First-principles data

## CuV₅O₁₂ in C2, monoclinic
r2SCAN+U results
elastic constant C44: 26.9 GPa
elastic constant C55: 32.5 GPa
elastic constant C66: 44.6 GPa
elastic constant C15: -3.7 GPa
elastic constant C25: -5.7 GPa
elastic constant C35: -2.5 GPa

## rammelsbergite (NiAs2) in Pnnm
DFT-r2SCAN results
elastic constant C11: 182 GPa
elastic constant C12: 64.1 GPa
elastic constant C13: 119 GPa
elastic constant C22: 274 GPa
elastic constant C23: 57.1 GPa
elastic constant C33: 186 GPa

## C₆H₂Cl₃OTl in C2/c, monoclinic
r2SCAN+rVV10 results
elastic constant C46: 1.1 GPa

## Fe2PdAl2B2 in Cmmm
DFT-r2SCAN results
elastic constant C44: 121 GPa
elastic constant C55: 132 GPa
elastic constant C66: 120 GPa